Simulation summary

| compound | space group | system | functional | remark | result |
|---|---|---|---|---|---|
| tetragonal Y2Ru5GeB2 | P4/mbm | - | r²SCAN | - | CIELAB lightness 70; CIELAB a* (+ red, − green) 3; b* coordinate in CIELAB colour space -1; chroma C* 3 |
| monoclinic NiMnSnSe3 | P2_1/m | - | r²SCAN+rVV10 | - | Ni 3d orbital occupancy per atom 8.8; normalized first moment of the occupied Ni 3d projected density of states about EF -2.01 eV; Mn 3d orbital occupancy per atom 5.3; normalized first moment of the occupied Mn 3d projected density of states about EF -3.39 eV; Sn 5s orbital occupancy per atom 1.7; normalized first moment of the occupied Sn 5s projected density of states about EF -6.52 eV |
| hexagonal MnRuAs | P-62m | - | r²SCAN | - | reflectivity for light of wavelength 450 nm 54 %; reflectivity for light of wavelength 550 nm 49 %; reflectivity for light of wavelength 633 nm 49 %; reflectivity for light of wavelength 650 nm 49 % |
| monoclinic GdBi11Ge12Te36 | C2 | - | r²SCAN+rVV10 | - | E_f -0.23 eV atom⁻¹ |
| cubic ordered Ga0.75Al0.25P | P-43m | gallium self-interstitial (Ga_i), in the growth that favours it most | r²SCAN with HSE06 band edges | further charges may be stable | E_f(q = +2, EF = E_VBM) 1.55 eV; E_f(q = +1, EF = E_VBM) 2.14 eV; E_f(q = 0, EF = E_VBM) 4.39 eV |
| orthorhombic Mn3Zn | Cmcm | - | DFT-LDA | - | noncollinear (NCL) energy gain ΔE vs. the lowest collinear (CL) state 18.1 meV per magnetic atom; frozen-geometry noncollinear (NCL) energy gain 29.2 meV per magnetic atom; noncoplanar stabilization energy relative to the most stable coplanar or collinear spin configuration 0.0 meV per magnetic atom; energy lowering from the trial's own spin structure to the most stable one found, whether collinear or non-collinear 18.1 meV per magnetic atom; angle between the nearest non-collinear spins 120 deg; net moment per magnetic atom from an unconstrained noncollinear calculation 0.00 μ_B |
| rhombohedral ordered IrSbTe0.75S0.25 | R3 | - | HSE | - | calculated bandgap 1.33 eV |
| BaLa2SnO6 | R3 | +3% uniaxial strain along [0001], other dimensions held | GGA-PBEsol | - | lowest Γ-point phonon frequency excluding acoustic modes (imaginary reported as negative) 68.00 cm-1; average high-frequency dielectric constant 4.364; long-wavelength refractive index n∞ averaged over polarisation directions 2.089; signed birefringence (nε − nω) -0.069 |